Q: What does rMS-RPBEl give for Hf$_4$Nb$_4$NiPd$_3$ in I4mm (remark: doubtful: it includes the strain energy of another functional's geometry)?
A: The mixing enthalpy with respect to P4/nmm HfNbPd and P4/nmm HfNbNi is 8.082 meV per atom.

Task: estimate the hybrid DFT (HSE06) result for C7H12N2O2 in P-1.
Answer: theoretical VBM–CBM gap 6.14 eV

Q: What does r2SCAN+rVV10 give for Sb$_2$SeS$_2$(10$\bar{1}$4) surface in R$\bar{3}$m (Sb termination above S)?
A: The displacement of surface antimony atoms away from the middle of the slab is -0.60 Å.

Task: estimate the DFT (r2SCAN) result for Ba$_2$(C$_3$O$_3$N$_3$)(OCN) in P$\bar{1}$.
Answer: one-dimensional rms displacement of Ba atoms at 0 K 0.040 Å, one-dimensional rms displacement of C atoms at 0 K 0.057 Å, one-dimensional rms displacement of O atoms at 0 K 0.067 Å and one-dimensional rms displacement of N atoms at 0 K 0.064 Å